r²SCAN+rVV10 gives Y2CS (R-3m) a cell volume V (hexagonal axes) of 226.6 Å³, a number of atoms in the cell of 12 and a volume per atom of 18.88 Å³. PBEsol gives gillespite-type SrCrSi4O10 a cell volume V (Z = 4) of 866.8 Å³ and a volume per atom of 13.54 Å³. PBEsol gives MnSnO3 (R3c) a cell volume V (hexagonal axes, Z = 6) of 350.6 Å³ and a volume per atom of 11.69 Å³. Stillinger-Weber (force field) gives ordered Cd0.8Zn0.2S (Imm2) a cell volume V of 474.9 Å³, a number of atoms in the cell of 20 and a volume per atom of 23.74 Å³. PBEsol gives CdZn3Se3Te (Imm2) a cell volume V of 805.3 Å³ and a number of formula units Z of 4. rigid-ion Morse (force field) gives TiGeO4 (P21/c) a cell volume V (12 atoms) of 119.1 Å³. PBEsol gives zinc-blende MgO a cell volume V of 95.56 Å³ and a number of formula units Z of 4. SevenNet-l3i5 (machine-learned potential) gives Ir a cell volume V of 58.23 Å³ and a number of atoms in the cell of 4.